First-principles data

Cr3WSi8 (C222) was studied in HSE06 hybrid DFT, where its cell volume (24 atoms) equals 286.8 Å³.
Cd2Hg2SeTe3 (P3m1) was studied in MACE-MPA-0 (machine-learned potential), where its cell volume equals 283.2 Å³ and its number of formula units Z equals 1.